DFT results

Formula & Space group & System & Method & Density of states within about 0.2 eV of the Fermi level [states/eV per atom] \\
\hline
YGa₂ & Cmcm, no. 63 & on the lattice of ScGa2 & r2SCAN & 0.467 \\